compound	space group	case	theory	remark	result
Y2Cu4InGa3	P-4m2	-	r²SCAN	-	mean Bader charge (Y) 1.73 e; mean Bader charge (Cu) -0.61 e; mean Bader charge (In) -0.06 e; mean Bader charge (Ga) -0.33 e
scheelite-type AgIO4	-	-	r2SCAN + spin-orbit coupling	The undoped crystal's own electrons and holes change the coefficient by 10 μV/K or more up to 10¹⁸ per cm³ at 300 K, up to 10²⁰ at 600 K and up to 10²¹ at 900 K, and the second set's often at heavier doping and lower temperature too. Those values, of which some even have their sign reversed, hang on the gap, and on giving electrons and holes the same relaxation time. r2SCAN usually makes a gap too narrow. HSE06 gives these bands a gap of 1.62 eV; The holes are so heavy that they may hop rather than move in bands, which the calculation assumes	undoped Seebeck coefficient (300 K) -552 μV/K; undoped Seebeck coefficient (600 K) -295 μV/K; undoped Seebeck coefficient (900 K) -215 μV/K
FeV2S4	C2/m	-	HSE06	-	computed least direct gap 1.19 eV
Cu2MoO5	C2/m	-	r²SCAN	-	energy above hull 31 meV/atom; cohesive energy 4.85 eV/atom; density 4.72 g/cm³
Pt(SO4)2	#14	-	r2SCAN+rVV10	-	magnetic moment 0.1 μB per atom
Ni6AlTe2	I4mm	+3% uniaxial strain along [001], other dimensions held	PET-OMat-S (machine-learned potential)	-	energy relative to the unstrained cell 5.877 meV/atom; uniaxial stress, positive in tension 4.196 GPa
Y2AlCrO6	#14	(010) surface plane, outermost layer 2 O, subsurface Y, from the bulk band edges	HSE06	-	surface ionization energy 6.7 eV
SiP2O7	#176	aluminum-for-silicon substitution	r2SCAN with HSE06 band edges	further charges may be stable	zero phonon line (electron capture at charge 0) 6.17 eV; relaxation energy (electron capture at charge 0) 1.66 eV; mean phonon energy (electron capture at charge 0) 100 meV; lower bound on the Huang Rhys factor (electron capture at charge 0) 16.6; classical barrier to nonradiative capture (electron capture at charge 0) 3.06 eV; emission peak if radiative (electron capture at charge 0) 4.51 eV